Task: estimate the r²SCAN result for RuRh4Pt4 in I4/mmm.
Answer: mean interband ε2 from 800 to 2500 nm 97

Q: What does r²SCAN give for LaSc2NiIr2Sn3 in Amm2?
A: The mean interband ε2 from 800 to 2500 nm is 29.

Q: What does r²SCAN give for Zr3Ir2PdZn3 in P-62m?
A: The mean interband ε2 from 800 to 2500 nm is 44.

Q: What does r²SCAN give for orthorhombic Au4GaMg in Cmmm?
A: The mean interband ε2 from 800 to 2500 nm is 31.

Q: What does r²SCAN give for orthorhombic CuOsZr3 in Cmcm?
A: The mean interband ε2 from 800 to 2500 nm is 47.

Task: estimate the r²SCAN result for Sc3Ir2PdSn3 in P-62m.
Answer: mean interband ε2 from 800 to 2500 nm 23

Q: What does r²SCAN give for Nb4AuSiC2 in P-6m2?
A: The mean interband ε2 from 800 to 2500 nm is 47.

Task: estimate the r²SCAN result for monoclinic AuCu4Ni in C2/m.
Answer: mean interband ε2 from 800 to 2500 nm 31

Task: estimate the r²SCAN result for tetragonal Au3La2PdSi4 in P-4m2.
Answer: mean interband ε2 from 800 to 2500 nm 25

Q: What does r²SCAN give for tetragonal Ba2Mg3ScSn4 in P-4m2?
A: The mean interband ε2 from 800 to 2500 nm is 9.2.

Q: What does r²SCAN give for hexagonal AlCNbTi in P-6m2?
A: The mean interband ε2 from 800 to 2500 nm is 31.

Q: What does r²SCAN give for orthorhombic CCo2GeSc in Cmcm?
A: The mean interband ε2 from 800 to 2500 nm is 27.